{"formula": "rhombohedral Sc₂Ti₃CN₄", "sg": "R3̄m, No. 166", "xc": "PBEsol", "volume [Å³/atom]": 10.1}
{"formula": "Li5BiS4", "sg": "R-3m", "xc": "r2SCAN+rVV10", "volume [Å³/atom]": 18.1}
{"formula": "Cr3Ge", "sg": "Pm-3n", "xc": "r2SCAN", "volume [Å³/atom]": 12.8}
{"formula": "monoclinic MnNb₂TeS₃", "sg": "Pc, No. 7", "xc": "r2SCAN+rVV10", "volume [Å³/atom]": 19.5}